Sr3Zn2Sn2 [Immm] by PET-OMat-S (machine-learned potential) -> volume of the unit cell (Z = 2) 442.0 Å³
tetragonal KGaTe₂ (potassium gallium telluride) [I-42d, #122] by r2SCAN -> volume of the unit cell (16 atoms) 582.5 Å³
tetragonal Ca-Mg-In compound Ca₂MgIn₉ [P4/mmm, #123] by r2SCAN -> volume of the unit cell 303.0 Å³, number of formula units Z 1, volume per atom 25.25 Å³
rhombohedral SiSn [R-3m, #166] by PET-OMat-S (machine-learned potential) -> volume of the unit cell (hexagonal axes) 670.1 Å³, number of atoms in the cell 24
tetragonal RaB₂C₂ [I4/mcm, #140] by r2SCAN -> volume of the unit cell 280.4 Å³, number of atoms in the cell 20
rhombohedral Ga₂O₃ (gallium oxide) [R-3, #148] by r2SCAN+D4 -> volume of the unit cell (hexagonal axes) 299.8 Å³, number of formula units Z 6
β-Si3N4 [P63/m] by r2SCAN+rVV10 -> volume of the unit cell (14 atoms) 145.1 Å³
CaLaZn [I4mm] by vdW-DF-C09 -> volume of the unit cell 171.1 Å³, number of formula units Z 2